Calculated properties

W6MoCr (#123) by r²SCAN -> average volume of tungsten atoms by Bader partitioning 16.3 Å^3, average volume of molybdenum atoms by Bader partitioning 14.4 Å^3, average volume of chromium atoms by Bader partitioning 11.0 Å^3
BaHgPa2O7 (#119) by r²SCAN -> average volume of barium atoms by Bader partitioning 22.5 Å^3, average volume of mercury atoms by Bader partitioning 23.8 Å^3, average volume of protactinium atoms by Bader partitioning 16.1 Å^3, average volume of oxygen atoms by Bader partitioning 16.1 Å^3